| crystal | symmetry | case | method | remark | E(pair) − E(isolated defects) [eV] |
|---|---|---|---|---|---|
| monoclinic Ga₆Al₁₅Si₂P₁₉ | Cm, monoclinic | two solute atoms near each other | PBEsol | - | -0.644 |
| Pd8TaIn7 | Cmmm | middle pair | PBEsol | doubtful | -0.148 |
| rhombohedral Ti₇PtC₅ | R3̄m, rhombohedral | middle one of the dopant pairs | HSE06 | doubtful: it includes the strain energy of another functional's geometry | -0.568 |
| Hg13Bi2Se9Te6 | P1 | close pair | rMS-RPBEl | doubtful: it includes the strain energy of another functional's geometry | -0.411 |
| triclinic Zr₅ScNbRh₅ | P1, triclinic | two solute atoms near each other | SG4 | doubtful: it includes the strain energy of another functional's geometry | -0.112 |
| monoclinic Ta₆SbAs₈P₃ | Cm, monoclinic | middle one of the dopant pairs | PBEsol | doubtful: the reference from which the result counts may be unsound | -0.089 |
| orthorhombic Sn₅PbSiO₈ | Imm2, orthorhombic | dopants far apart | r2SCAN | doubtful: the cells may differ in a second way, such as a distortion that only some of them made, so their differences needn't come from the stated change | -0.085 |
| Mn3Al8CdSi | Cm | middle pair | HSE06 | doubtful: it includes the strain energy of another functional's geometry | -5.169 |